Simulation summary

Within r2SCAN+rVV10, a-(Nb2O5)0.4(HfO2)0.4(La2O3)0.2 (remark: a learned potential made the glass) is found to have a k_min(300 K) in the Cahill-Pohl model of 0.82 W m⁻¹ K⁻¹, a high-temperature minimum thermal conductivity (Cahill model) of 0.89 W m⁻¹ K⁻¹, a longitudinal acoustic (LA) sound velocity vLA of 4.50 km/s and a shear wave speed of 2.39 km/s.
The point defect Rh_Pt in CuPtF6 (R-3, rhombohedral) (substitution level 1/4) was studied in GGA-PBEsol, where its N(E) within ~0.4 eV of EF equals 0.448 states/eV per atom, its spin polarisation near the Fermi level equals -74.14 %, its net spin magnetization integrated over the cell equals 5 μB and its maximum site-projected spin moment equals 0.699 μB.